DFT results

Crystal; Symmetry; Theory; Remark; Result
scheelite HfGeO4; -; RPBE; -; volume of the unit cell (Z = 4) 261.6 Å³
BiSbS3; Pnma; HSE06+D3; -; volume of the unit cell (20 atoms) 466.6 Å³
Ca4Cu3TiO9; Ima2, orthorhombic; r2SCAN+U; -; "volume of the unit cell 839.8 Å³; number of atoms in the cell 68"
SrMg2Y; Fm-3m; WC; -; "volume of the unit cell 484.5 Å³; number of formula units Z 4"
Pd2Pt5Sn; Pbam, orthorhombic; r2SCAN; -; "volume of the unit cell (Z = 2) 250.4 Å³; volume per atom 15.65 Å³"
NaI; Fm-3m, cubic; AM05; -; volume of the unit cell (8 atoms) 273.3 Å³
CsSnI2Br perovskite; P4/mmm, tetragonal; r2SCAN+rVV10; -; volume of the unit cell (5 atoms) 219.4 Å³
TiTa2Mo3; Cmm2, orthorhombic; PBEsol; -; "volume of the unit cell 194.0 Å³; number of atoms in the cell 12"
Cs2TeCl2F4; C2/c; r2SCAN; -; "volume of the unit cell (36 atoms) 997.6 Å³; volume per atom 27.71 Å³"
TmOs2Si2; I4/mmm, tetragonal; r2SCAN; -; "volume of the unit cell 163.7 Å³; number of atoms in the cell 10; volume per atom 16.37 Å³"
L21 Mn2TiSi; -; r2SCAN; -; "volume of the unit cell 190.1 Å³; number of formula units Z 4; volume per atom 11.88 Å³"
Fe5Ge; P-3m1; r2SCAN; -; volume of the unit cell (Z = 1) 71.76 Å³
MgZn2O3; P3m1, trigonal; PBE+D3; -; "volume of the unit cell 73.96 Å³; number of formula units Z 1"
Nb5Al2C3; R-3m, rhombohedral; r2SCAN; -; "volume of the unit cell (hexagonal axes, Z = 3) 416.4 Å³; volume per atom 13.88 Å³"
rock-salt LaSe; Fm-3m, cubic; TPSS; -; volume of the unit cell (8 atoms) 226.4 Å³
Li2In2Se3Te; C2; PET-MAD-S 1.6 (machine-learned potential); -; volume of the unit cell (16 atoms) 446.0 Å³
Mg2C3; C2/m, monoclinic; PBEsol; -; "volume of the unit cell 107.8 Å³; number of atoms in the cell 10"
V4CrMo3; Fmmm, orthorhombic; r2SCAN; -; "volume of the unit cell 443.8 Å³; number of formula units Z 4"
LuGdO4; Cm, monoclinic; r2SCAN; -; "volume of the unit cell 154.4 Å³; number of atoms in the cell 12"
SbVS4; P2/m, monoclinic; LDA; doubtful; "volume of the unit cell 114.7 Å³; number of formula units Z 1; volume per atom 19.11 Å³"
2H-SnS2; P-3m1, trigonal; r2SCAN+D3(BJ); -; "volume of the unit cell 68.91 Å³; number of atoms in the cell 3"
Mg2CdZnO4; Pmn2_1, orthorhombic; r2SCAN; -; "volume of the unit cell 204.6 Å³; number of formula units Z 2"
TiTaSi2; R-3m, rhombohedral; PBE; -; "volume of the unit cell (hexagonal axes) 201.1 Å³; number of formula units Z 3; volume per atom 16.76 Å³"
FrCuF3; C2/c, monoclinic; HSE06; -; "volume of the unit cell 404.2 Å³; number of formula units Z 4"